Computed values

## cubic PuTl₃ (space group Pm-3m, no. 221)
r2SCAN results
unit-cell volume: 108.6 Å³
number of atoms in the cell: 4

## PdAu (space group P-3m1)
HSE06 results
unit-cell volume: 65.24 Å³
number of formula units Z: 2

## MgZrO3 (space group R3c)
r²SCAN0 results
volume of the conventional unit cell (hexagonal axes, 30 atoms): 339.3 Å³
volume per atom: 11.31 Å³

## trigonal In₂Al₄N₃As₃ (space group P3m1, no. 156)
PBEsol results
volume of the unit cell: 213.7 Å³
number of atoms in the cell: 12